First-principles data

crystal; symmetry; functional; remark; lattice thermal conductivity perpendicular to the c axis at 300 K [W/m·K]
Cu2InGaTe4; I-42m; DFT-PBEsol; doubtful; 9.691